Calculated properties

a calculation of effective masses (r2SCAN on HSE06's structure, without spin-orbit coupling) gives SrO (space group Pm-3m) an average effective mass of holes of 0.97 m₀, an electron density-of-states effective mass of 1.12 m₀, a minimum directional electron effective mass of 0.59 m₀, an effective electron mass m_n* in the direction of largest mass of 0.59 m₀, an energy of the next band above the CBM at the same k-point, relative to the CBM of 0.00 eV and a valence-band DOS effective mass of 3.07 m₀. Experimentally, SrO (Fm-3m) has an electron mass of 0.77 m_e (polaron, Hall mobility).
r2SCAN+rVV10, averaged at 300 K gives GaSe (space group C2/m) an average effective mass of holes of 0.87 m₀. Experiment gives GaSe (phase not stated) a hole mass of 0.5 m_e (density-of-states, approximate value, p-type, Hall constant).
a calculation of effective masses (r2SCAN on HSE06's structure, without spin-orbit coupling) predicts that GaZn2LiO4 (space group I-42m) has an average effective mass of holes of 1.82 m₀, an electron density-of-states effective mass of 0.30 m₀, a minimum directional electron effective mass of 0.30 m₀, an effective electron mass m_n* in the direction of largest mass of 0.31 m₀, an energy of the next band above the CBM at the same k-point, relative to the CBM of 3.97 eV and a valence-band DOS effective mass of 3.30 m₀.
r2SCAN, averaged at 300 K gives Tl2SeO3 (space group Cc) an average effective mass of holes of 2.48 m₀.
r2SCAN, averaged at 300 K gives Ba3(BO3)P (space group P63/mmc) an average effective mass of holes of 0.80 m₀.
r2SCAN+rVV10, averaged at 300 K gives rhombohedral SbI3 (space group R-3) an average effective mass of holes of 2.16 m₀.
r2SCAN, averaged at 300 K predicts that MgZrN2 (space group R-3m) has an average effective mass of holes of 0.97 m₀.
a calculation of effective masses (r2SCAN on HSE06's structure, without spin-orbit coupling) gives perovskite TaSrO2N an average effective mass of holes of 0.40 m₀, an electron density-of-states effective mass of 0.95 m₀, a minimum directional electron effective mass of 0.38 m₀, an effective electron mass m_n* in the direction of largest mass of 1.28 m₀, an energy of the next band above the CBM at the same k-point, relative to the CBM of 0.11 eV and a valence-band DOS effective mass of 0.87 m₀.
r2SCAN+rVV10, averaged at 300 K predicts that Tl2HfBr6 (space group Fm-3m) has an average effective mass of holes of 1.29 m₀.
r2SCAN+rVV10, averaged at 300 K predicts that MnBa2S3 (space group Pnma) has an average effective mass of holes of 4.91 m₀.
r2SCAN, averaged at 300 K predicts that SnSiO4 (space group P2/c) has an average effective mass of holes of 4.59 m₀.
r2SCAN+D4, averaged at 300 K gives BiI2Br (space group Immm) an average effective mass of holes of 1.24 m₀.